r2SCAN+rVV10 predicts that AgTa2S4 (P3m1) has a modulus of elasticity in shear of 34.5 GPa, a modulus of elasticity in tension of 88.6 GPa, a lateral contraction ratio ν of 0.28, a ρ of 7.61 g/cm³, a bulk modulus of elasticity of 64.1 GPa and a universal anisotropy index (5G_V/GR + KV/KR − 6) of 4.0. DFT (r2SCAN) gives MnGa4 (Im-3m) a formation energy of -0.1 eV per atom. DFT (r2SCAN) gives Sr2PtZn3Al4 (P-4m2) a modulus of elasticity in shear of 31.7 GPa, a modulus of elasticity in tension of 82.0 GPa, a lateral contraction ratio ν of 0.29, a ρ of 5.49 g/cm³ and a bulk modulus of elasticity of 66.2 GPa. r2SCAN+rVV10 predicts that ZnAl2SnSb4 (I-4) has a theoretical Eg of 0.6 eV.